First-principles data

- Cs4UO5 in I4: r²SCAN+rVV10 bulk modulus B$_{0}$ 29 GPa
- akaganeite (FeO(OH)) in I4/m: GGA-PBE computed VBM–CBM gap 0.69 eV
- CaCN2 in R-3m: GGA-PBEsol bulk modulus B$_{0}$ 75 GPa
- RbInTe$_{2}$ in I4/mcm, carriers: electrons: PBEsol, with HSE06's band energies μ$_{e}$ (best axis, full e–ph matrix elements) 160 cm² V⁻¹ s⁻¹, in-plane (basal) mobility of electrons in a uniaxial crystal 130 cm² V⁻¹ s⁻¹, c-axis electron mobility 160 cm² V⁻¹ s⁻¹, n-type weighted mobility μ$_{n}$(m$_{d}$*/m$_{0}$)^(3/2) 23 cm² V⁻¹ s⁻¹, momentum relaxation time τ$_{m}$ of electrons 25 fs, absolute value of the Seebeck coefficient S at n = 10¹⁸ cm⁻³ (n-type, same model) 330 uV/K
- CsCoH$_{8}$ in I$\bar{4}$m2: r²SCAN net magnetization 0.00 μB/atom
- wurtzite ZnS in P63mc, +1% uniaxial strain along [0001], other dimensions held: Stillinger-Weber (force field) lowest q = 0 optical phonon frequency ν$_{opt}$ (minus sign if imaginary) 82.57 cm-1
- AlF3 in P6322: HSE06 computed VBM–CBM gap 10.41 eV [measured: AlF3 (R-3c): band gap 11.0 eV (approximate value)]
- BiInSeTe$_{2}$, atomically thin sheet, bilayer, 180° twist, Te on top of In: LDA computed min. direct gap 0.486 eV